Calculated properties

Crystal  Space group  System  Functional  Remark  Total density-of-states effective mass at 300 K [m0]  300 K effective density of states of the band [×10¹⁹ per cm³]  Modelled thermopower at 300 K for a carrier density of 1 × 10¹⁸ cm⁻³ [μV K⁻¹]  Highest model-predicted power factor (PF) at 300 K [μW/(cm K²)]  High-frequency dielectric constant  Static dielectric constant
wurtzite BP  P63mc  electrons  PBEsol on HSE06 bands  -  0.54  1.0  -360  140  8.30  8.4
3C-SiC  #216  electron carriers  PBEsol on HSE06 bands  The power factor isn't converged with the carriers' mesh of wavevectors  0.66  1.3  -390  140  6.30  9.6